Formula & Symmetry & Theory & Remark & Magnetic moment [μB/formula unit] \\
\hline
cubic FePtMn2 & No. 216 & rSCAN & another spin order may be lower & 10.68 \\
NaLiSb2Se4 & R-3m & DFT-r2SCAN & - & 0.00 \\
monoclinic Rb2Pu3VO12 & No. 12 & r2SCAN+U & - & 7.00 \\
ferberite (FeWO4) & P2/c & LAK & in its own antiferromagnetic order & 0.00 \\
hexagonal InNbS2 & No. 187 & DFT-r2SCAN & - & 0.00 \\
tetragonal Ta7Mo2Hg & No. 129 & r2SCAN+rVV10 & - & 0.00 \\
Ta2Co4AlAg & Cmmm & DFT-PBE & another spin order may be lower & 1.06 \\
monoclinic Nb3VO10 & No. 14 & DFT-r2SCAN & - & 0.00 \\
La4ZnTe3 & Pm-3m & r2SCAN+rVV10 & - & 0.00 \\
tetragonal Sc3WN5 & No. 119 & DFT-r2SCAN & - & 0.00 \\
Pb2OI2 & Ibam & r2SCAN+rVV10 & - & 0.00 \\
hexagonal TiAs & No. 187 & DFT-HSE06 & another spin order may be lower & 0.93 \\
Cs2RbKBr4 & R-3m & r2SCAN+rVV10 & - & 0.00 \\
Hg8Cd3PtTe8S4 & Cm & r2SCAN+rVV10 & - & 0.00 \\
orthorhombic CuTiRuO6 & No. 33 & DFT-r2SCAN & - & 1.00 \\
orthorhombic CsTiCl3 & No. 63 & r2SCAN+rVV10 & - & 0.00 \\